{"formula": "CaMnAs2O7", "sg": "P21/c", "xc": "r2SCAN+U", "principal component of the electric field gradient at the calcium site [×10²¹ V/m²]": 3.33, "EFG asymmetry parameter η at the Ca site": 0.33, "modulus of the calcium nuclear quadrupole coupling e²Qq/h [MHz]": 3.28, "highest nuclear quadrupole resonance frequency of calcium [MHz]": 0.695, "principal component of the electric field gradient at the manganese site [×10²¹ V/m²]": 6.63, "EFG asymmetry parameter η at the Mn site": 0.11}
{"formula": "La2RuAgIn", "sg": "P21/m", "xc": "r2SCAN", "principal component of the electric field gradient at the indium site [×10²¹ V/m²]": -17.5, "EFG asymmetry parameter η at the In site": 0.08, "modulus of the indium nuclear quadrupole coupling e²Qq/h [MHz]": 328, "highest nuclear quadrupole resonance frequency of indium [MHz]": 54.6}
{"formula": "Ba6Pt3Sb", "sg": "P21/m", "xc": "r2SCAN", "principal component of the electric field gradient at the antimony site [×10²¹ V/m²]": -5.99, "EFG asymmetry parameter η at the Sb site": 0.47, "modulus of the antimony nuclear quadrupole coupling e²Qq/h [MHz]": 78.7, "highest nuclear quadrupole resonance frequency of antimony [MHz]": 22.7}
{"formula": "Na2HPO3", "sg": "P21/c", "xc": "r2SCAN", "principal component of the electric field gradient at the hydrogen site [×10²¹ V/m²]": 1.74, "EFG asymmetry parameter η at the H site": 0.01, "modulus of the hydrogen nuclear quadrupole coupling e²Qq/h [MHz]": 0.120, "highest nuclear quadrupole resonance frequency of hydrogen [MHz]": 0.090, "principal component of the electric field gradient at the phosphorus site [×10²¹ V/m²]": -0.53, "EFG asymmetry parameter η at the P site": 0.68}
{"formula": "ZnMnGe2O6", "sg": "P21/c", "xc": "r2SCAN+U", "principal component of the electric field gradient at the zinc site [×10²¹ V/m²]": -8.98, "EFG asymmetry parameter η at the Zn site": 0.28, "modulus of the zinc nuclear quadrupole coupling e²Qq/h [MHz]": 26.5, "highest nuclear quadrupole resonance frequency of zinc [MHz]": 7.83, "principal component of the electric field gradient at the manganese site [×10²¹ V/m²]": 2.01, "EFG asymmetry parameter η at the Mn site": 0.80}
{"formula": "NaCaAlH6", "sg": "F-43m", "xc": "r2SCAN", "principal component of the electric field gradient at the sodium site [×10²¹ V/m²]": 0.00, "principal component of the electric field gradient at the calcium site [×10²¹ V/m²]": 0.00, "principal component of the electric field gradient at the aluminum site [×10²¹ V/m²]": 0.00, "principal component of the electric field gradient at the hydrogen site [×10²¹ V/m²]": 0.47, "EFG asymmetry parameter η at the H site": 0.32, "modulus of the hydrogen nuclear quadrupole coupling e²Qq/h [MHz]": 0.032}
{"formula": "CaYRhPt", "sg": "P4mm", "xc": "r2SCAN", "principal component of the electric field gradient at the calcium site [×10²¹ V/m²]": -0.49, "EFG asymmetry parameter η at the Ca site": 0.00, "modulus of the calcium nuclear quadrupole coupling e²Qq/h [MHz]": 0.486, "highest nuclear quadrupole resonance frequency of calcium [MHz]": 0.104, "principal component of the electric field gradient at the yttrium site [×10²¹ V/m²]": 1.59, "EFG asymmetry parameter η at the Y site": 0.00}
{"formula": "Dion–Jacobson RbNaCa2Nb4O13", "xc": "r2SCAN", "principal component of the electric field gradient at the rubidium site [×10²¹ V/m²]": 1.88, "EFG asymmetry parameter η at the Rb site": 0.00, "modulus of the rubidium nuclear quadrupole coupling e²Qq/h [MHz]": 6.06, "highest nuclear quadrupole resonance frequency of rubidium [MHz]": 3.03, "principal component of the electric field gradient at the sodium site [×10²¹ V/m²]": 0.21, "EFG asymmetry parameter η at the Na site": 0.00}
{"formula": "Bi3In5O12", "sg": "Ia-3d", "xc": "r2SCAN", "principal component of the electric field gradient at the bismuth site [×10²¹ V/m²]": -12.8, "EFG asymmetry parameter η at the Bi site": 0.47, "modulus of the bismuth nuclear quadrupole coupling e²Qq/h [MHz]": 130, "highest nuclear quadrupole resonance frequency of bismuth [MHz]": 21.3, "principal component of the electric field gradient at the oxygen site [×10²¹ V/m²]": 3.65, "EFG asymmetry parameter η at the O site": 0.46}
{"formula": "MgV4O10", "sg": "P-1", "xc": "r2SCAN+U", "principal component of the electric field gradient at the magnesium site [×10²¹ V/m²]": 0.85, "EFG asymmetry parameter η at the Mg site": 0.59, "modulus of the magnesium nuclear quadrupole coupling e²Qq/h [MHz]": 4.11, "highest nuclear quadrupole resonance frequency of magnesium [MHz]": 1.16}
{"formula": "Na2Ca2F7", "sg": "P-4m2", "xc": "r2SCAN", "principal component of the electric field gradient at the sodium site [×10²¹ V/m²]": 1.26, "EFG asymmetry parameter η at the Na site": 0.26, "modulus of the sodium nuclear quadrupole coupling e²Qq/h [MHz]": 3.18, "highest nuclear quadrupole resonance frequency of sodium [MHz]": 1.61, "principal component of the electric field gradient at the calcium site [×10²¹ V/m²]": 0.71, "EFG asymmetry parameter η at the Ca site": 0.60}
{"formula": "In12Sn6Bi", "sg": "R-3m", "xc": "r2SCAN", "principal component of the electric field gradient at the tin site [×10²¹ V/m²]": -4.08, "EFG asymmetry parameter η at the Sn site": 0.88, "principal component of the electric field gradient at the bismuth site [×10²¹ V/m²]": 30.1, "EFG asymmetry parameter η at the Bi site": 0.00, "modulus of the bismuth nuclear quadrupole coupling e²Qq/h [MHz]": 307, "highest nuclear quadrupole resonance frequency of bismuth [MHz]": 51.2}